Computed values

When cubic Nb₆IrSn [Pm-3] is calculated with PBEsol, the unit-cell volume is 139.0 Å³ and the number of atoms in the cell is 8.